Computed values

| compound | symmetry | functional | remark | result |
|---|---|---|---|---|
| glassy Y₂O₃-ZrO₂ (33.3 mol% Y₂O₃, balance ZrO₂) | - | r²SCAN+rVV10 | a learned potential made the glass | density 5.35 g/cm³ |
| Os₄IrCoSi₂ | P-4m2, no. 115 | GGA-PBEsol | - | density 16.98 g/cm³; mean distance to the nearest neighbour 2.609 Å; lattice constant a 3.738 Å; lattice constant c 7.476 Å; mean distance from the Os site to its first shell of neighbours 2.733 Å |
| melt-quenched amorphous Co₇₆Zr₁₃Fe₁₁ | - | r²SCAN | a learned potential made the glass | density 8.365 g/cm³; formation energy -0.002 eV/atom |
| NaYVWO6 | P21 | r²SCAN+U | - | density 6.36 g/cm³; energy above competing phases 16 meV/atom |